First-principles data

Q: What does G0W0 with spin-orbit coupling give for Ag₂VO₂(AsO₄) (space group P1̄)?
A: The computed band-gap energy is 3.15 eV.

Q: What does DFT (r2SCAN) give for MgMn₂As₂ (space group P4̄m2)?
A: The density ρ is 4.34 g/cm^3, the formation energy with respect to competing phases is -27 meV per atom and the atomisation energy per atom is 3.34 eV per atom.

Q: What does DFT (LDA) give for Sc_{Ta} in Ta₂VC₃ (space group I4/mmm) (dopant: Sc, 10%)?
A: The density of states N(E) averaged over approximately E_F ± 0.4 eV is 0.398 states/eV per atom.

Q: What does DFT (r2SCAN) give for CsCl-type LaAg (space group Pm-3m)?
A: The density of states N(E) averaged over approximately E_F ± 0.2 eV is 0.857 states/eV per atom, the mean Fermi velocity ⟨v_F⟩ is 5.283 10⁵ m/s, the intraband plasma frequency ω_p (isotropic average) is 5.062 eV and the orientation-averaged ρλ product is 12.29 10⁻¹⁶ Ω m².

Q: What does DFT (r2SCAN) give for β-LiAl (space group Fd-3m) (+1% biaxial strain in the (001) plane)?
A: The c-axis resistivity–mean free path product is 58.77 10⁻¹⁶ Ω m², the E_strained − E_unstrained is 0.721 meV per atom and the average in-plane stress (tensile positive) is 0.716 GPa.

Q: What does PET-OMAD-S (machine-learned potential) give for HfTaVC₂ (space group R3m)?
A: The average volume per atom is 12.3 Å3/atom.

Task: estimate the DFT (r2SCAN) result for NaTmPb₂ (space group P4/mmm) (remark: 4f moments left out).
Answer: net magnetization 0.04 μB per atom

Q: What does RPBE give for Ti₂CGe MAX phase (uniaxial strain ε = +1.5% along [0001])?
A: The E_strained − E_unstrained is 2.049 meV per atom and the uniaxial stress σ (positive in tension) is 3.300 GPa.